DFT results

NiAs-type RhTe, compare: structure / PBE against the same structure / energy with respect to the lower-energy polymorph reported for the trial (PBE) 54 meV atom⁻¹
cubic Bi2Pd [#205], compare: structure / PBE against the same structure / energy with respect to the lower-energy polymorph reported for the trial (PBE) 65 meV atom⁻¹